Simulation summary

When trigonal strontium calcium silver arsenide SrCaAg2As2 (P-3m1) is calculated with DFT (r2SCAN), the nearest-neighbour Ag–As distance is 2.60 Å, the nearest-neighbour Ca–Ag distance is 3.19 Å and the nearest-neighbour Sr–As distance is 3.33 Å.

We ran r2SCAN+rVV10 on the (11-20) surface of Te2Se (R3m) (ending in Te2Se over Te2Se, from the bulk band edges) and found that its surface electron affinity χ is 4.53 eV.

When monoclinic Ba2PtZn2 intermetallic (C2/m) is calculated with DFT (r2SCAN), the ρλ along the worst axis is 33.4 ×10⁻¹⁶ Ω m².

We ran DFT (r2SCAN) on rhombohedral RuRh2IrGa4 intermetallic (R-3m) and found that its Ru 4d PDOS at E_F (states/eV/Ru atom) is 0.37, its Rh 4d PDOS at E_F (states/eV/Rh atom) is 0.21, its Ir 5d PDOS at E_F (states/eV/Ir atom) is 0.21, its Ga 4s PDOS at E_F (states/eV/Ga atom) is 0.027 and its Ga 4p PDOS at E_F (states/eV/Ga atom) is 0.061.

We ran DFT (r2SCAN) on tetragonal UYAsO (P4/nmm) and found that its theoretical E_g (with SOC) is 0.00 eV.

We ran DFT (r2SCAN) on trigonal lithium vanadium disulfide (P-3m1) and found that its optical reflectivity R at 450 nm is 29 %, its optical reflectivity R at 550 nm is 27 %, its optical reflectivity R at 633 nm is 24 % and its optical reflectivity R at 650 nm is 24 %.

We ran DFT (r2SCAN) on ScAl2F9 (P-3m1) and found that its volume per atom is 13.1 A^3/atom.

We ran DFT (r2SCAN) on rhombohedral LaRu2RhGa4 intermetallic (R-3m) and found that its mean Bader charge on lanthanum atoms is 1.50 e, its mean Bader charge on ruthenium atoms is -0.81 e, its mean Bader charge on rhodium atoms is -0.66 e and its mean Bader charge on gallium atoms is 0.20 e.

When tetragonal HgCdSe4C4N4 (I-4) is calculated with DFT (r2SCAN), the distance to the convex hull is 392 meV/atom, the E_coh is 4.13 eV atom⁻¹, the ρ is 3.79 g/cm^3 and the formation energy per atom including spin-orbit coupling is 0.240 eV atom⁻¹.

When monoclinic Y3Cu2Pd2Ga4 intermetallic (Cm) is calculated with MS0, the density of states within about 0.4 eV of the Fermi energy is 0.567 states/eV per atom.

We ran DFT (r2SCAN) on CaCu5-type Cu5Sr and found that its E_f is -0.05 eV atom⁻¹.

When the GaAs0.3125Sb0.6875/In0.5625Al0.4375As heterojunction, (110) orientation, at the in-plane lattice constant of InP is calculated with HSE06 + spin-orbit coupling, the ΔE_c (In0.5625Al0.4375As relative to GaAs0.3125Sb0.6875) is -0.205 eV, the ΔE_v (GaAs0.3125Sb0.6875 relative to In0.5625Al0.4375As) is 0.811 eV, the theoretical band gap of GaAs0.3125Sb0.6875 is 0.693 eV and the theoretical band gap of In0.5625Al0.4375As is 1.299 eV.

We ran DFT (r2SCAN) on monoclinic Mg17PdAl11 intermetallic (Cm) and found that its nearest-neighbour Pd–Al distance is 2.55 Å, its Al–Al nearest-neighbor distance is 2.65 Å, its nearest-neighbour Mg–Pd distance is 2.79 Å, its nearest-neighbour Mg–Al distance is 2.87 Å and its Mg–Mg nearest-neighbor distance is 2.97 Å.

When Pb2LaNbO6 (I4/m) (on the lattice of Ba2LaNbO6) is calculated with DFT (LDA), the theoretical E_g is 1.53 eV.

When the orthorhombic YF3(101)/monoclinic Zn3Mo2O9(001) interface is calculated with r2SCAN+rVV10 with HSE06 band edges, the ΔE_v (YF3 relative to Zn3Mo2O9) is -2.92 eV and the ΔE_c (YF3 relative to Zn3Mo2O9) is 2.99 eV.

When hP6-tungsten diboride is calculated with DFT (r2SCAN), the unscreened plasma energy of the conduction electrons is 3.49 eV, the minimum principal-axis bare plasma energy ħω_p,min is 2.92 eV, the opaque-surface solar absorptance α_sol is 49 %, the luminous transmittance T_lum for a 10 nm thin film is 18 %, the spectral width of the indefinite-permittivity range is 0.00 eV and the average interband contribution to Im(ε) in the 800–2500 nm range is 24.